Simulation summary

Formula & Symmetry & Theory & Saturation magnetization [T] & Spin polarization ratio at the Fermi level [%] \\
\hline
trigonal FeCrIrO6 & P-31c, No. 163 & r²SCAN+U & 0.63 & 100 \\